DFT results

| Compound | Symmetry | Method | Remark | Result |
|---|---|---|---|---|
| RbLi2Te | R3m | r2SCAN+rVV10 | - | unit cell volume (hexagonal axes) 385.9 Å³; number of formula units Z 3 |
| PdPtOCl2 | C2/c | DFT-PBEsol | - | unit cell volume (20 atoms) 402.2 Å³ |
| Y6In2CN | P4/mmm | DFT (LDA) | - | conventional cell volume 217.9 Å³; number of formula units Z 1 |
| Si9P4H18 | R3 | DFT-r2SCAN | - | unit cell volume (hexagonal axes) 2972 Å³; number of atoms in the cell 93; volume per atom 31.96 Å³ |
| rock-salt SnSe | - | DFT-PBEsol | - | volume of the unit cell 209.8 Å³; number of atoms in the cell 8 |
| EuPtAl2 | Cmcm | DFT-r2SCAN | - | cell volume V (Z = 4) 336.8 Å³; volume per atom 21.05 Å³ |
| Ca2ZnAl2N4 | P6_3/mmc | DFT-r2SCAN | - | conventional cell volume (18 atoms) 226.3 Å³ |
| KNa3Sr2Te2I4 | C2/m | r2SCAN+rVV10 | - | cell volume 1732 Å³; number of formula units Z 4 |
| Cs4NaInTe4 | I222 | DFT-PBE | - | cell volume V 976.0 Å³; number of formula units Z 2 |
| IrNi3Si4 | Pm | GFN1-xTB (tight binding) | doubtful: it relaxed to a cell whose proportions differ from the given one's by over 8% | unit-cell volume 113.8 Å³; number of atoms in the cell 8 |
| K4Al3Si3O12 | P-43n | DFT-r2SCAN | - | unit cell volume (Z = 2) 797.3 Å³ |
| YPb3 | Pm-3m | SCAN | - | unit-cell volume (Z = 1) 113.3 Å³ |
| Pd4NiAgIn6 | I4/mmm | HSEsol | - | unit cell volume (24 atoms) 405.5 Å³ |
| AgFePtO4 | P2/m | r2SCAN+U | - | cell volume (7 atoms) 100.1 Å³ |
| BiPdSe | P213 | DFT-PBE | - | volume of the conventional unit cell 279.2 Å³; number of atoms in the cell 12 |
| CuMn2O6 | P-31m | r2SCAN+U+rVV10 | - | unit-cell volume (Z = 1) 92.97 Å³; volume per atom 10.33 Å³ |
| NbRhCu4 | F-43m | r2SCAN-L | - | unit cell volume 309.5 Å³; number of atoms in the cell 24 |
| MnPtCoSn | F-43m | DFT-r2SCAN | - | unit cell volume 245.8 Å³; number of formula units Z 4 |
| WIr | Cmmm | DFT-HSE06 | - | cell volume V 119.3 Å³; number of atoms in the cell 8 |
| CGe | C2/m | DFT-PBEsol | - | unit cell volume (16 atoms) 192.7 Å³ |
| Ti3V2Ge3 | P6_3/mcm | r2SCAN+rVV10 | - | cell volume V (Z = 2) 240.2 Å³ |
| RbCu4PoS2 | R-3m | DFT-r2SCAN | - | unit cell volume (hexagonal axes) 491.0 Å³; number of atoms in the cell 24 |
| CaOCl | C2/m | r2SCAN+D3(BJ) | - | volume of the conventional unit cell (12 atoms) 230.9 Å³ |
| 2H-NbSe2 | - | r2SCAN+rVV10 | - | unit cell volume (6 atoms) 134.0 Å³ |
| Mo4B | Pmmn | DFT-r2SCAN | - | cell volume 1080 Å³; number of atoms in the cell 80 |
| PrZr3F15 | R3m | DFT-PBE | - | unit-cell volume (hexagonal axes) 841.9 Å³; number of formula units Z 3 |
| ordered Ga0.5Al1.5Se3 | P1 | DFT-r2SCAN | - | unit cell volume 253.4 Å³; number of atoms in the cell 10 |
| CdO | Fm-3m | rev-vdW-DF2 | - | unit cell volume 106.7 Å³; number of atoms in the cell 8 |
| Pb2Si3CGe4 | R3m | DFT-PBEsol | - | volume of the conventional unit cell (hexagonal axes, Z = 3) 670.7 Å³ |
| Mo2RuNiSi2 | P-4m2 | DFT-r2SCAN | - | unit cell volume 91.20 Å³; number of formula units Z 1 |
| FrAuThTe3 | Cmcm | r2SCAN+rVV10 | - | volume of the unit cell (Z = 4) 890.6 Å³ |
| ordered Mg0.5Cd0.25Zn0.25Se | Pmm2 | PET-MAD-S 1.6 (machine-learned potential) | - | unit-cell volume (8 atoms) 207.4 Å³ |